DFT results

Calculations on Rb4Na2BiP (space group P-6m2) with r2SCAN+rVV10 yield an energy above hull of 30 meV/atom, a cohesive energy of 1.88 eV/atom, a density of 3.46 g/cm³ and a formation energy with spin-orbit coupling of -0.416 eV/atom.
Calculations on Bi2NpO6 (space group Pnnm) with r2SCAN+U yield an energy above hull of 65 meV/atom and a density of 8.16 g/cm³.
With r2SCAN+U, we obtain for CrSb3(PO4)6 (space group R3) an energy above hull of 0.0 meV/atom, a density of 3.71 g/cm³ and a formation energy with spin-orbit coupling of -2.204 eV/atom.
With r2SCAN+rVV10, we obtain for Na2BiNpSe4 (space group P2/m, No. 10) an energy above hull of 5 meV/atom, a cohesive energy of 3.86 eV/atom, a density of 6.31 g/cm³ and a formation energy with spin-orbit coupling of -1.227 eV/atom.
Calculations on Ca2CdSnCl8 (space group P2/m, No. 10) with r2SCAN+rVV10 yield an energy above hull of 35 meV/atom, a cohesive energy of 3.67 eV/atom, a density of 3.02 g/cm³ and a formation energy with spin-orbit coupling of -2.027 eV/atom.
With r²SCAN, we obtain for Rb3Sc2CrS6 (space group C2/m) an energy above hull of 20 meV/atom, a cohesive energy of 4.34 eV/atom and a density of 3.49 g/cm³.
Calculations on KScCrBr6 (space group C2/c, No. 15) with r2SCAN+U+rVV10 yield an energy above hull of 28 meV/atom and a density of 3.57 g/cm³.
Calculations on SrHgF5 (space group C2/c, No. 15) with r²SCAN yield an energy above hull of 62 meV/atom, a cohesive energy of 3.43 eV/atom, a density of 4.81 g/cm³ and a formation energy with spin-orbit coupling of -2.489 eV/atom.
Calculations on CsS2O4 (space group P2_1/c, No. 14) with r²SCAN yield an energy above hull of 35 meV/atom, a cohesive energy of 4.06 eV/atom and a density of 3.03 g/cm³.
With r2SCAN+U, we obtain for Li5Ni3Co2O10 (space group P-1, No. 2) an energy above hull of 43 meV/atom and a density of 4.87 g/cm³.
Calculations on Ca3MgSi2O8 (space group C2/c, No. 15) with r²SCAN yield an energy above hull of 18 meV/atom, a cohesive energy of 6.11 eV/atom and a density of 3.33 g/cm³. Experimentally, Ca3MgSi2O8 (merwinite, P21/c) has a density of 3.33 g/cm³.
With r2SCAN+rVV10, we obtain for Ba3SbBO3 (space group P6_3/mmc, No. 194) an energy above hull of 0.0 meV/atom, a cohesive energy of 5.61 eV/atom, a density of 5.04 g/cm³ and a formation energy with spin-orbit coupling of -2.570 eV/atom.
With r2SCAN+rVV10, we obtain for FrAtCl4 (space group C2/c, No. 15) an energy above hull of 0.0 meV/atom, a density of 4.62 g/cm³ and a formation energy with spin-orbit coupling of -1.211 eV/atom.
With r2SCAN+rVV10, we obtain for Cs2GeTe2S (space group C2/m, No. 12) an energy above hull of 17 meV/atom, a cohesive energy of 3.20 eV/atom, a density of 4.22 g/cm³ and a formation energy with spin-orbit coupling of -0.914 eV/atom.
With r2SCAN+rVV10, we obtain for LiIn3Cl6 (space group Fm-3m, No. 225) an energy above hull of 19 meV/atom, a cohesive energy of 3.15 eV/atom and a density of 3.76 g/cm³.
Calculations on MgCo3(P2O7)2 (space group P2_1/c, No. 14) with r2SCAN+U yield an energy above hull of 46 meV/atom and a density of 3.87 g/cm³.
Calculations on Ti2I3Br3 (space group Pm) with r2SCAN+U+rVV10 yield an energy above hull of 22 meV/atom, a density of 4.46 g/cm³ and a formation energy with spin-orbit coupling of -1.152 eV/atom.
With r2SCAN+rVV10, we obtain for Tl3BrF2 (space group P2_1/m, No. 11) an energy above hull of 22 meV/atom, a cohesive energy of 3.27 eV/atom, a density of 7.87 g/cm³ and a formation energy with spin-orbit coupling of -1.471 eV/atom.
Calculations on Zn(NH3)2Cl2 (space group Ima2, No. 46) with r2SCAN+rVV10 yield an energy above hull of 0.0 meV/atom, a cohesive energy of 3.31 eV/atom and a density of 2.24 g/cm³. In the lab, Zn(NH3)2Cl2 (orthorhombic, Imma) shows a density of 2.1 g/cm³.
Calculations on AlTaO4 (space group I41md) with r²SCAN yield an energy above hull of 42 meV/atom, a cohesive energy of 6.99 eV/atom, a density of 7.30 g/cm³ and a formation energy with spin-orbit coupling of -3.165 eV/atom. Experimentally, AlTaO4 (alumotantite, Pbcn) has a density of 7.47 g/cm³.
Calculations on K2Y2PaSe6 (space group C2/m, No. 12) with r2SCAN+rVV10 yield an energy above hull of 14 meV/atom, a cohesive energy of 4.99 eV/atom, a density of 4.63 g/cm³ and a formation energy with spin-orbit coupling of -1.929 eV/atom.
Calculations on Cs2TiO(P2O7) (space group P212121) with r²SCAN yield an energy above hull of 5 meV/atom, a cohesive energy of 5.41 eV/atom and a density of 3.58 g/cm³.
Calculations on Ba4SbPCl2 (space group P2/m) with r2SCAN+rVV10 yield an energy above hull of 55 meV/atom, a cohesive energy of 4.18 eV/atom, a density of 4.33 g/cm³ and a formation energy with spin-orbit coupling of -1.946 eV/atom.
Calculations on Sr2P2S6·10H2O (space group P-1, No. 2) with r2SCAN+rVV10 yield an energy above hull of 25 meV/atom, a cohesive energy of 3.76 eV/atom and a density of 2.20 g/cm³.